With PET-OMAD-S (machine-learned potential), we obtain for Ge3HfO8 [C2/m] a lowest zone-centre optic mode frequency (negative when imaginary) of 73.11 1/cm, a linear CTE α_avg (300 K) of 4.357 10⁻⁶/K, a Grüneisen constant γ at room temperature of 0.956, a Cp (300 K) of 218.9 J/(mol K) and an entropy at 298.15 K of 198.0 J/(mol K). With r2SCAN, we obtain for Cu2S2Se2SiZn [C2] a heat capacity at constant volume (50 K) of 55.2 J/(mol K), a heat capacity at constant volume (100 K) of 111.2 J/(mol K), a heat capacity at constant volume (200 K) of 162.4 J/(mol K), a heat capacity at constant volume (298 K) of 180.0 J/(mol K), a heat capacity at constant volume (600 K) of 194.4 J/(mol K) and a heat capacity at constant volume (1000 K) of 197.6 J/(mol K). With PET-OMAD-S (machine-learned potential), we obtain for VMo2 [I4/mmm] a lowest zone-centre optic mode frequency (negative when imaginary) of 202.3 1/cm, a linear CTE α_avg (300 K) of 5.493 10⁻⁶/K, a CTE perpendicular to c at room temperature of 4.928 10⁻⁶/K, a linear thermal expansion coefficient parallel to the c axis at room temperature of 6.623 10⁻⁶/K, a Grüneisen constant γ at room temperature of 1.458 and a Cp (300 K) of 69.00 J/(mol K). With r2SCAN, we obtain for BCa2Ir2 [Immm] a hull distance of 90 meV per atom, a crystal binding energy relative to isolated atoms of 5.42 eV atom⁻¹, an electronic DOS g(E_F) of 0.26 per eV per atom, a bare Sommerfeld coefficient of 3.05 mJ/(mol K²), a volumetric mass density of 8.83 g/cm^3 and a ΔH_f (incl. SOC) of -0.481 eV atom⁻¹. Calculations on O25P12 [P2_1/m] with r²SCAN+rVV10, harmonic yield a r2SCAN ratio of the top to the bottom of the first phonon gap (1 if gapless) of 1.12, a phonon zero-point energy computed with the r2SCAN functional of 100.0 meV per atom and a lattice vibrational entropy (r2SCAN, T = 298 K) of 540 J/(mol K). With r²SCAN+rVV10, we obtain for Ga2MgTe4 [P-42m] a heat capacity at constant volume (50 K) of 74.2 J/(mol K), a heat capacity at constant volume (100 K) of 124.6 J/(mol K), a heat capacity at constant volume (200 K) of 158.2 J/(mol K), a heat capacity at constant volume (298 K) of 166.6 J/(mol K), a heat capacity at constant volume (600 K) of 172.2 J/(mol K) and a heat capacity at constant volume (1000 K) of 173.6 J/(mol K). With PBEsol, we obtain for Zr2TiCu [P4/mmm] a lowest zone-centre optic mode frequency (negative when imaginary) of 115.4 1/cm, a linear CTE α_avg (300 K) of 9.225 10⁻⁶/K, a Grüneisen constant γ at room temperature of 1.440, a Cp (300 K) of 98.92 J/(mol K) and an entropy at 298.15 K of 147.08 J/(mol K). With r2SCAN, we obtain for AuGa2Sc8 [C2/m] a hull distance of 96 meV per atom, a crystal binding energy relative to isolated atoms of 4.15 eV atom⁻¹, an electronic DOS g(E_F) of 0.71 per eV per atom, a bare Sommerfeld coefficient of 18.5 mJ/(mol K²), a volumetric mass density of 4.78 g/cm^3 and a ΔH_f (incl. SOC) of -0.405 eV atom⁻¹. Calculations on ZrVPb [I4/mmm] (on the lattice of ZrVSb) with PBEsol+DMFT yield an electronic specific heat coefficient of 7.227 mJ/(mol K²). With r2SCAN, we obtain for CSiV2 [P6_3/mmc] a hull distance of 41 meV per atom, a crystal binding energy relative to isolated atoms of 5.99 eV atom⁻¹, an electronic DOS g(E_F) of 0.48 per eV per atom, a bare Sommerfeld coefficient of 4.56 mJ/(mol K²) and a volumetric mass density of 5.27 g/cm^3. With r²SCAN, harmonic, we obtain for BaO7Sr2Ti2 [I4/mmm] a r2SCAN ratio of the top to the bottom of the first phonon gap (1 if gapless) of 1, a phonon zero-point energy computed with the r2SCAN functional of 55.7 meV per atom and a lattice vibrational entropy (r2SCAN, T = 298 K) of 276 J/(mol K). Calculations on MgSc2Zr5 [Amm2] with r2SCAN yield a hull distance of 83 meV per atom, a crystal binding energy relative to isolated atoms of 4.72 eV atom⁻¹, an electronic DOS g(E_F) of 1.22 per eV per atom, a bare Sommerfeld coefficient of 22.88 mJ/(mol K²) and a volumetric mass density of 5.05 g/cm^3.